Simulation summary

r2SCAN's bands with HSE06's correction to the gap (without spin-orbit coupling) gives NaZn2ScO4 (R-3m, no. 166) (temperature: 300, carriers: electrons, doping: 19) a computed electronic band gap of the bands employed of 3.75 eV.
r2SCAN's bands with HSE06's correction to the gap (without spin-orbit coupling) predicts that GaN (temperature: 300, carriers: holes, doping: 18) has a computed electronic band gap of the bands employed of 3.21 eV.